r²SCAN+U predicts that α-NiMoO4 (space group C2/m) has a total spin moment of 2.00 μB per formula unit.